Computed values

gadolinium antimonide (Gd$_{5}$Sb$_{3}$) (No. 193) by r2SCAN+rVV10 → bulk modulus 66 GPa
FeS$_{6}$F$_{2}$ (No. 2) by r2SCAN+rVV10 → modulus of rigidity (G) 13.4 GPa, Young modulus 33.6 GPa, Poisson's ratio 0.26, density ρ 2.86 g/cm³, bulk modulus 21.2 GPa, universal anisotropy 2.8
lanthanum nitride (LaN$_{2}$) (No. 139) by MACE-MPA-0 (machine-learned potential) (remark: doubtful: the cell is unstable against strain in DFT) → bulk modulus 105 GPa
NbVW4Mo2 (P-4m2) by DFT (r2SCAN) → bulk modulus 275 GPa
Cd$_{5}$TeSe$_{4}$ (No. 156), point defect B$_{\mathrm{i}}$ by r2SCAN+rVV10 → relaxation volume Ω$_{rel}$ of an interstitial boron atom -7.8 Å3, net cell magnetic moment change ΔM for one added B atom 0.00 μ_B
strontium tin sulfide (Sr$_{2}$SnS$_{5}$) (No. 18), (041)-oriented surface, terminated by 2 S (out of SnS$_{5}$) over Sr$_{4}$S$_{3}$, 2 S, SnS$_{3}$ (out of SnS$_{5}$) and Sn, from the bulk band edges by DFT (r2SCAN) → E$_{vac}$ − E$_{VBM}$ 5.56 eV
indium tantalum telluride (InTa$_{4}$Te$_{8}$) (No. 160) by DFT (r2SCAN) → formation energy -0.42 eV per atom
BaAsSe$_{3}$ (No. 14), point defect Br$_{\mathrm{Se}}$, site 4e at 0.13 0.19 0.95 by hybrid DFT (HSE06) (remark: further charges may be stable) → trap level E$_{t}$ − E$_{v}$ (−1/+1) 1.24 eV, trap depth E$_{c}$ − E$_{t}$ (−1/+1) 1.17 eV
Pb$_{4}$(CO$_{3}$)Cl$_{6}$·H$_{2}$O (No. 11) by r2SCAN+rVV10 shifted to the HSE06 gap → refractive index n for 589 nm light polarised at 38° to the c axis 2.13, real part of the refractive index for E ∥ b at 589 nm 2.18, n (λ = 589 nm, E at 40° to a) 2.20
Hf2MnAl3 (R-3m), (11-20) surface by DFT (r2SCAN) → work function Φ 4.29 eV
C$_{12}$H$_{13}$N$_{5}$O$_{5}$ (No. 4) by r2SCAN+rVV10 → minimum hydrogen–oxygen bond distance d$_{min}$ 0.97 angstrom, minimum hydrogen–nitrogen bond distance d$_{min}$ 1.01 angstrom, minimum carbon–hydrogen bond distance d$_{min}$ 1.08 angstrom, minimum carbon–oxygen bond distance d$_{min}$ 1.27 angstrom, minimum carbon–nitrogen bond distance d$_{min}$ 1.31 angstrom, first-neighbor distance r(C–C) 1.39 angstrom
magnesium tin oxide (MgSn$_{2}$O$_{5}$) (No. 63), point defect Al$_{\mathrm{Mg}}$ by r2SCAN with HSE06 band edges → trap level E$_{t}$ − E$_{v}$ (0/+1) 3.55 eV, trap depth E$_{c}$ − E$_{t}$ (0/+1) 0.05 eV